Formula; Symmetry; Functional; Result
RbBiO₃; R3̄; PBE; unit-cell volume (hexagonal axes, Z = 6) 577.8 Å³
Sn₂Si₃C₄Ge; P3m1; PET-OMAD-S (machine-learned potential); unit-cell volume (10 atoms) 143.8 Å³
Y2AlCo3; R-3m; N12; "unit-cell volume (hexagonal axes) 279.8 Å³; number of atoms in the cell 18"
Lu₄Ir₂AgAuC₂; I4/mmm; MACE-MPA-0 (machine-learned potential); "unit-cell volume 364.8 Å³; number of atoms in the cell 20"
CaZrCo₄Si₄; C2/m; SevenNet-l3i5 (machine-learned potential); unit-cell volume (20 atoms) 283.5 Å³
Au₃Mg; I4/mmm; SevenNet-0 (machine-learned potential); "unit-cell volume 143.2 Å³; number of atoms in the cell 8"
HfNbO4; P-421m; PBEsol; unit-cell volume (12 atoms) 145.3 Å³
TlScS₂; R3̄m; r²SCAN; "unit-cell volume (hexagonal axes, 12 atoms) 280.0 Å³; volume per atom 23.33 Å³"
SrGa2O(BO3)2; R-3c; r2SCAN+rVV10; "unit-cell volume (hexagonal axes) 1046 Å³; number of atoms in the cell 72"
Mg(OH)₂; Fdd2; r2SCAN+rVV10; "unit-cell volume (40 atoms) 291.2 Å³; volume per atom 7.280 Å³"
BaAgSn₃; I4mm; PBEsol; "unit-cell volume 280.0 Å³; number of formula units Z 2"
Mg₃TeO₆; P2₁/c; r²SCAN; "unit-cell volume (Z = 2) 206.8 Å³; volume per atom 10.34 Å³"
BaMgPt2Si; I-4m2; LDA; unit-cell volume (10 atoms) 201.0 Å³
CdAl₄Sb₄Se; Cm; MACE-MPA-0 (machine-learned potential); unit-cell volume (20 atoms) 597.9 Å³
Al₂In₂N₂PAs; Pmm2; HISS; "unit-cell volume 139.1 Å³; number of atoms in the cell 8"
W₂Pt₂AgAu; Imma; r²SCAN; "unit-cell volume (Z = 4) 387.1 Å³; volume per atom 16.13 Å³"